[r2SCAN+U, by a search for non-collinear orders] La2CuO4 in Cmce: total magnetization from a noncollinear calculation = 0.00 μB per formula unit